Computed values

compound & system & functional & remark & (+1/-1) defect level above the top of the valence band [eV] & (+1/-1) defect level below the bottom of the conduction band [eV] \\
\hline
pyrochlore Tm₂Ti₂O₇ & point defect Zr(Tm) & r2SCAN with HSE06 band edges & 4f levels left out & 3.62 & 0.79 \\